Compound	Space group	Case	Theory	Remark	Result
TcKF8	P4/nmm, No. 129	-	r²SCAN shifted to the HSE06 gap	-	theoretical absorption onset relative to the band gap 0.39 eV; threshold energy for direct absorption of 10 per micrometer 3.55 eV; direct-transition absorption coefficient α(589 nm) 0.00 per μm; theoretical maximum power conversion efficiency of a 0.5 μm thick solar cell from direct absorption 5.8 %
Zn15Au4Ag	P4/mmm, No. 123	-	r²SCAN	-	bare intraband plasma frequency ħω_p 8.35 eV; lowest principal unscreened plasma frequency 8.13 eV; lowest plasmon excitation energy 11.50 eV; localised surface plasmon Q factor (−ε_1/ε_2) for 633 nm light 1.8; solar absorptivity of the opaque material 16 %; light transmittance τ_v of a 10 nm layer 20 %
TeSe2	R-3m, No. 166	-	r²SCAN+rVV10	has imaginary modes; without LO-TO splitting	ω_max(Γ) 221 cm^-1
Cu3TiSc2	Cmmm, No. 65	on the lattice of Sc2TiPd3	HSE03	-	theoretical band gap 0.0 eV
Pr3Co3Ga	Cmcm	-	r²SCAN	-	EFG tensor eigenvalue V_zz for Ga -5.74 ×10²¹ V/m²; η of the EFG at Ga 0.90; Ga NQCC (absolute value) 23.7 MHz; highest NQR transition frequency for Ga 13.4 MHz
BaSc2S4	Pnma	at 300 K	r²SCAN	-	50% quantile of the κ_L-weighted phonon frequency distribution 53 cm^-1; 90% quantile of the κ_L-weighted phonon frequency distribution 176 cm^-1
Cmcm NbB(001) on P-62m TaN(10-11)	-	-	r²SCAN+rVV10	-	ideal work of separation 3.69 J/m2; d_min (film–substrate) 1.53 angstrom; contact potential -0.560 eV
ZnSr2O2IBr	I4mm, No. 107	-	r²SCAN+rVV10	-	layer thickness z_max − z_min from atomic coordinates 6.30 angstrom; layer strain upon isolation from the bulk -0.4 %; d_interlayer (bulk) 8.95 angstrom; minimum interlayer atom–atom distance 3.99 angstrom
PtGeSeS2	C2/m, No. 12	electron transport	HSE06 + SOC	-	Seebeck coefficient at 900 K and a carrier concentration of 1e+18 cm⁻³ -538 μV/K; Seebeck coefficient at 900 K and a carrier concentration of 1e+19 cm⁻³ -343 μV/K; Seebeck coefficient at 900 K and a carrier concentration of 1e+20 cm⁻³ -173 μV/K; Seebeck coefficient at 900 K and a carrier concentration of 1e+21 cm⁻³ -96 μV/K
SnHgZn2S4	Pmm2, No. 25	-	HSE	-	DOS near E_F (about ±0.4 eV) 0.128 states/eV per atom
Cs2BeTe2	Ibam	-	r²SCAN+rVV10	-	hull distance 0.0 meV per atom; crystal binding energy relative to isolated atoms 3.09 eV/atom; crystallographic density D_x 4.50 g/cc; formation energy E_f calculated with spin–orbit coupling (SOC) -0.995 eV/atom
Cs2Sb2B2O7	P-3m1, No. 164	-	r²SCAN	-	average Bader charge of Cs 0.86 e; average Bader charge of Sb 1.85 e; average Bader charge of B 2.44 e; average Bader charge of O -1.47 e
(110)-oriented Ru5WSi4 surface	P4/mmm, No. 123	-	r²SCAN	-	work function φ 4.8 eV
NiCo	R-3m, No. 166	-	r²SCAN	-	mean formation energy of a set of vacancies 1.73 eV
ReCs2I2Cl4	I4/mmm, No. 139	-	r²SCAN+rVV10 shifted to the HSE06 gap	-	long-wavelength limit of the optical refractive index n_∞ 1.99; clamped-ion dielectric permittivity ε(∞) 3.95; real part of the complex refractive index at 589 nm 2.09; static electronic birefringence 0.182; Δn(589 nm) 0.251; Abbe no. 9.2
NaZn3C4O12	R32, No. 155	-	r²SCAN	-	Zn 3d PDOS at E_F (states/eV/Zn atom) 0.13; C 2p PDOS at E_F (states/eV/C atom) 0.002; O 2p PDOS at E_F (states/eV/O atom) 0.40